Calculated properties

Compound & Space group & Case & Method & Remark & Result \\
\hline
Rb2TlBi & P21/m & - & r²SCAN+rVV10 & - & isochoric specific heat at 298 K 0.169 J/(g K) \\
LiScOSe & I-4m2 & - & HSE06 & - & calculated band gap 1.83 eV \\
Fe2Ni2Pd2Pt & C2/m & - & r2SCAN & - & formation energy -0.13 eV per atom \\
amorphous Sr0.6Si0.4O1.4 on Si & - & - & r²SCAN with hybrid band edges & a learned potential made the glass; this method failed its lab check & electron barrier 1.841 eV; hole barrier 3.411 eV \\
Na2Hf(OH)6 & R-3 & - & r²SCAN+rVV10 & - & bulk modulus 37 GPa \\
Sr2YCu2AlO7 & Ima2 & at a temperature of 600 K & r2SCAN & - & frequency below which heat is carried in 100 nm grains (50%) 91 cm-1; frequency below which heat is carried in 100 nm grains (90%) 534 cm-1 \\
SrYPd2Al4 & Amm2 & - & r2SCAN & - & resistivity times mean free path along worst axis 23.9 ×10⁻¹⁶ Ω m² \\
Pd7Cu & Fm-3m & - & vdW-DF3-opt1 & - & density of states within about 0.2 eV of the Fermi level 1.513 states/eV per atom; shear modulus (Hill average) 54.80 GPa; Young's modulus (Hill average) 150.3 GPa; elastic constant C11 237.5 GPa; elastic constant C12 173.3 GPa; elastic constant C44 78.40 GPa \\